Computed values

compound & symmetry & theory & result \\
\hline
hexagonal MoWSe$_{2}$Te$_{2}$ & P$\bar{6}$m2, no. 187 & PBE+D3(BJ) & conventional cell volume 131.2 Å³; number of formula units Z 1 \\
Cs2Hf4O9 & C2/m & r²SCANh & conventional cell volume 452.1 Å³; number of formula units Z 2 \\
monoclinic Fe$_{2}$Mn$_{3}$O$_{8}$ & C2/m, no. 12 & PBE+U & conventional cell volume (26 atoms) 314.3 Å³ \\
rhombohedral PbSn$_{4}$SeTe$_{4}$ & R3m, no. 160 & hybrid DFT (HSE06) & conventional cell volume (hexagonal axes, 30 atoms) 959.5 Å³ \\
Ga2AlPS3 & Cm & DFT (r2SCAN) & conventional cell volume 300.7 Å³; number of atoms in the cell 14 \\
tetragonal ordered Hf$_{0.75}$Zr$_{0.25}$O$_{2}$ & P$\bar{4}$2m, no. 111 & SevenNet-l3i5 (machine-learned potential) & conventional cell volume (12 atoms) 136.6 Å³; volume per atom 11.38 Å³ \\
orthorhombic MnCoSrN$_{2}$ & Cmcm, no. 63 & DFT (r2SCAN) & conventional cell volume 2088 Å³; number of formula units Z 32 \\
monoclinic W$_{6}$Nb & C2/m, no. 12 & DFT (r2SCAN) & conventional cell volume 226.7 Å³; number of formula units Z 2 \\
YRhBC & P4/nmm & DFT (r2SCAN) & conventional cell volume (8 atoms) 105.8 Å³ \\
tetragonal PbBeGe$_{2}$P$_{4}$ & I$\bar{4}$, no. 82 & hybrid DFT (HSE06) & conventional cell volume 342.8 Å³; number of atoms in the cell 16 \\
ZrMn2Fe4Al6 & Immm & DFT (r2SCAN) & conventional cell volume 364.3 Å³; number of formula units Z 2; volume per atom 14.01 Å³ \\
wurtzite MgSe & P63mc & DFT (r2SCAN) & conventional cell volume (Z = 2) 104.7 Å³ \\
cubic WBaO$_{3}$ & Pm$\bar{3}$m, no. 221 & HSEsol & conventional cell volume (Z = 1) 63.78 Å³; volume per atom 12.76 Å³ \\
tetragonal HgCsCl$_{3}$ & I4/mcm, no. 140 & r²SCAN+rVV10 & conventional cell volume 602.0 Å³; number of atoms in the cell 20 \\
cubic BeZn$_{3}$Te$_{4}$ & P$\bar{4}$3m, no. 215 & r²SCAN+rVV10 & conventional cell volume 213.8 Å³; number of atoms in the cell 8 \\
monoclinic Sn$_{2}$Au$_{2}$Ag$_{3}$Pd & Pm, no. 6 & PET-OMat-S (machine-learned potential) & conventional cell volume 151.3 Å³; number of atoms in the cell 8; volume per atom 18.92 Å³ \\